First-principles data

According to r2SCAN meta-GGA, ThAsO4F (C2/m) has an As 4p orbital occupancy per atom of 1.1, a normalized first moment of the occupied As 4p projected density of states about the VBM of -4.33 eV, an O 2p orbital occupancy per atom of 4.8, a normalized first moment of the occupied O 2p projected density of states about the VBM of -1.96 eV, a F 2p orbital occupancy per atom of 5.5 and a normalized first moment of the occupied F 2p projected density of states about the VBM of -2.69 eV.

At the r2SCAN meta-GGA level, LaGe3 (Cmcm) shows a La 5d orbital occupancy per atom of 2.2, a band center ε_5d − E_F of occupied La states of -2.43 eV, a La 4f orbital occupancy per atom of 0.2, a band center ε_4f − E_F of occupied La states of -1.58 eV, a Ge 4s orbital occupancy per atom of 1.4 and a band center ε_4s − E_F of occupied Ge states of -8.09 eV.